Ag3P11 (Cm), (20-1) surface, ending in 2 P over Ag, from the bulk band edges
functional: DFT-HSE06
surface IP: 4.97 eV

(210) Sr₂Ca₂SbAsO surface (I4mm), top layer Sr₂Ca₂SbAsO, then Sr₂Ca₂SbAsO, from the bulk band edges
functional: r2SCAN+rVV10
surface IP: 3.50 eV

Y2Se3 (Fddd), (010) surface
functional: DFT-r2SCAN
surface IP: 5.45 eV

CaSnSiO5 (C2/c), (100) surface, ending in O over O and CaSnSiO, from the bulk band edges
functional: DFT-r2SCAN
surface IP: 7.17 eV

(11̄0) C₂₀H₂₆O₁₆Zn₂ surface (P1̄), top layer CH₂O (out of CH₃O₂), then C₂H₂, from the bulk band edges
functional: r2SCAN+rVV10
surface IP: 6.13 eV

(311) PbTi₂O₆ surface (Pbcn)
functional: DFT-r2SCAN
surface IP: 7.33 eV

(100) K₂InCl₅·H₂O surface (Pnma), top layer Cl, then O, from the bulk band edges
functional: DFT-HSE06
surface IP: 8.52 eV

Sr4(CN2)N2 (Pnma), (001) surface, ending in Sr over Sr and N, from the bulk band edges
functional: DFT-r2SCAN
surface IP: 2.29 eV

RuSbTe (P21), (100) surface, ending in SbTe over 2 Ru, from the bulk band edges
functional: DFT-HSE06
surface IP: 5.22 eV

high cristobalite (SiO₂), (111) surface plane, top layer half a layer of O, then Si, from the bulk band edges
functional: DFT-r2SCAN
surface IP: 10.47 eV
experiment: SiO2 (amorphous): surface ionisation energy = 9.4 eV

(100) FeIn₃Ti₂O₁₀ surface (P2₁), top layer O, then O and 2 O, from the bulk band edges
functional: r2SCAN+U
surface IP: 6.66 eV

LaGaGeO5 (Pbam), (021) surface
functional: DFT-r2SCAN
surface IP: 6.59 eV

(110) ZnSiAsP surface (I2₁2₁2₁), top layer ZnSiAs₂, then ZnSiP₂, from the bulk band edges
functional: DFT-HSE06
surface IP: 5.63 eV

(110) Ba₂MnSi₂O₇ surface (C2/c), top layer O, then O and BaSi, from the bulk band edges
functional: DFT-HSE06
surface IP: 5.81 eV

Ga2TeSe (C2/m), sheet, 1 layer
functional: rVV10
surface IP: 5.63 eV

(101̄) layered perovskite Ca₂Nb₂O₇ surface (P2₁), top layer O, then O and Ca, from the bulk band edges
functional: DFT-r2SCAN
surface IP: 6.98 eV